Simulation summary

D022 VAl$_{3}$
functional: vdW-DF-cx
lowest optical phonon at the zone centre (negative if imaginary): 227.9 cm⁻¹

Ge1 Hf3 O8 (space group I-42m, No. 121), O monovacancy (V$_\text{O}$), 8i, frac. coords. 0.21 0.21 0.41, growth conditions minimizing the defect's E$_{form}$
functional: r2SCAN with HSE06 band edges
formation energy with Fermi level at valence band top (charge +2): -4.27 eV
formation energy with Fermi level at valence band top (charge +1): -0.95 eV
formation energy with Fermi level at valence band top (charge 0): 1.49 eV
formation energy with Fermi level at valence band top (charge -1): 7.10 eV

S5 Ta1 (space group P2$_{1}$/m, No. 11), (010) slab
functional: r2SCAN+rVV10
surface energy: 0.31 J/m2

a-HfO$_{2}$ covered by SbTl
functional: r2SCAN with HSE06 band edges
remark: a learned potential made the glass; doubtful
hole barrier: 3.605 eV